First-principles data

Calculations on SrCdB2O5 (C2/c) (at 600 K) with r2SCAN yield a cubic anharmonic force as a percentage of the harmonic force at classical thermal displacements of 20, a percent of heat-carrying phonon scattering due to four-phonon processes of 24 and a Wigner coherence term as a percentage of total κ_L of 43.
Calculations on B₂Ba₂Mg₂O₁₀Te (No. 64) (temp. 300 K) with r2SCAN yield a cubic anharmonic force as a percentage of the harmonic force at classical thermal displacements of 14, a percent of heat-carrying phonon scattering due to four-phonon processes of 20 and a Wigner coherence term as a percentage of total κ_L of 13.